GaRuV2 (F-43m) was studied in r2SCAN, where its energy above the hull (EAH) equals 13 meV/atom, its cohesive energy (E_coh) equals 5.03 eV/atom, its DOS at E_F equals 0.34 per eV per atom, its unenhanced Sommerfeld coefficient γ equals 3.20 mJ/(mol K²) and its density equals 8.26 g/cm^3.

BeNi4Si (P4/mmm) was studied in r2SCAN, harmonic, where its r2SCAN ratio of the top to the bottom of the first phonon gap (1 if gapless) equals 1.39, its E_ZPE (r2SCAN) equals 50.4 meV/atom, its entropy of lattice vibrations at 298 K at the r2SCAN level equals 138.0 J/(mol K) and its harmonic vibrational heat capacity per unit volume at 298 K calculated with r2SCAN equals 3.6 MJ/(m³·K).

Within r2SCAN+rVV10, AgRh2F12 (P-1) is found to have an isochoric heat capacity C_V at T = 50 K of 80 J/(mol K), an isochoric heat capacity C_V at T = 100 K of 159 J/(mol K), an isochoric heat capacity C_V at T = 200 K of 256 J/(mol K), an isochoric heat capacity C_V at T = 298 K of 304 J/(mol K), an isochoric heat capacity C_V at T = 600 K of 352 J/(mol K) and an isochoric heat capacity C_V at T = 1000 K of 366 J/(mol K).

Within PBEsol+DMFT, NbMoIr3Co3 (Amm2) is found to have a coefficient of the T-linear term in the electronic heat capacity of 26.104 mJ/(mol K²).

NiLa2Ba2As4 (P21/c) was studied in PET-MAD, harmonic, on a structure that the potential relaxed and DFT didn't, where its upper edge divided by lower edge of the lowest-frequency gap in the phonon spectrum computed with a machine-learning force field (1 without a gap) equals 1.33, its ZPE (MLIP) equals 21.1 meV/atom and its S_vib (298 K, MLIP) equals 379.8 J/(mol K).

Within r2SCAN+rVV10, Y8GeAs3Te3 (R-3m) is found to have an energy above the hull (EAH) of 69 meV/atom, a cohesive energy (E_coh) of 5.23 eV/atom, a DOS at E_F of 0.41 per eV per atom, an unenhanced Sommerfeld coefficient γ of 14.4 mJ/(mol K²), a density of 5.52 g/cm^3 and an E_form (SOC) of -1.526 eV/atom.

Within r2SCAN, CoZr2P (P21/m) is found to have an energy above the hull (EAH) of 12 meV/atom, a cohesive energy (E_coh) of 5.83 eV/atom, a DOS at E_F of 0.67 per eV per atom, an unenhanced Sommerfeld coefficient γ of 6.28 mJ/(mol K²) and a density of 6.77 g/cm^3.

Within r2SCAN+rVV10, amorphous silicon-antimony-tellurium (15 at.% Si, 9 at.% Sb and 76 at.% Te) (remark: a learned potential made the glass) is found to have a lattice vibrational entropy at 300 K of 5.65 k_B per atom and an energy of zero-point motion of 22.9 meV/atom.

dipalladium silicide (Pd2Si) (Fm-3m) was studied in PBEsol+DMFT, where its coefficient of the T-linear term in the electronic heat capacity equals 4.050 mJ/(mol K²). As measured, Pd2Si (P-62m) has a Sommerfeld coefficient of 1.659 mJ/(mol K²) (low-temperature specific heat).

Within r2SCAN+rVV10, In6Se7 (P21/m) is found to have an isochoric heat capacity C_V at T = 50 K of 152 J/(mol K), an isochoric heat capacity C_V at T = 100 K of 252 J/(mol K), an isochoric heat capacity C_V at T = 200 K of 303 J/(mol K), an isochoric heat capacity C_V at T = 298 K of 315 J/(mol K), an isochoric heat capacity C_V at T = 600 K of 321 J/(mol K) and an isochoric heat capacity C_V at T = 1000 K of 324 J/(mol K).

A (100)-cut slab of CoRh2W (film thickness ca. 8 Å, {0001} surface in the underlying hexagonal setting) was studied in PBEsol+DMFT, where its coefficient of the T-linear term in the electronic heat capacity equals 19.028 mJ/(mol K²).

Within r2SCAN, Pd4La3Si2 (C2/m) is found to have an energy above the hull (EAH) of 39 meV/atom, a cohesive energy (E_coh) of 5.09 eV/atom, a DOS at E_F of 0.66 per eV per atom, an unenhanced Sommerfeld coefficient γ of 13.95 mJ/(mol K²) and a density of 7.36 g/cm^3.

Ti3Ga2N (P4132) was studied in r2SCAN, where its energy above the hull (EAH) equals 44 meV/atom, its cohesive energy (E_coh) equals 5.10 eV/atom, its DOS at E_F equals 0.62 per eV per atom, its unenhanced Sommerfeld coefficient γ equals 8.76 mJ/(mol K²) and its density equals 6.18 g/cm^3.

Within r2SCAN, In3MgBa (I-4m2) is found to have an energy above the hull (EAH) of 0.0 meV/atom, a cohesive energy (E_coh) of 2.69 eV/atom, a DOS at E_F of 0.32 per eV per atom, an unenhanced Sommerfeld coefficient γ of 3.75 mJ/(mol K²) and a density of 5.70 g/cm^3.

RuRhGa2 (P4/mmm) was studied in PET-OMAD-S (machine-learned potential), where its lowest ω_opt(Γ) (< 0 if imaginary) equals 117.3 cm⁻¹, its mean linear thermal expansivity at 300 K equals 11.06 ppm/K, its linear thermal expansion coefficient perpendicular to the c axis at 300 K equals 11.16 ppm/K, its c-axis coefficient of thermal expansion (CTE) at 300 K equals 10.87 ppm/K, its mode-averaged Grüneisen parameter at T = 300 K equals 2.276 and its constant-pressure heat capacity (Cp) at 300 K equals 96.04 J/(mol K).

Within r2SCAN, rhombohedral barium metatitanate (BaTiO3) is found to have a S_vib at 50 K of 6.5 J/(mol K), a S_vib at 100 K of 25.5 J/(mol K), a S_vib at 200 K of 69.0 J/(mol K), a S_vib at 298 K of 105.5 J/(mol K), a S_vib at 600 K of 182.5 J/(mol K) and a S_vib at 1000 K of 243.5 J/(mol K). When BaTiO3 (P4mm) is measured, the standard entropy is 107.95 J/(mol K) (298 K).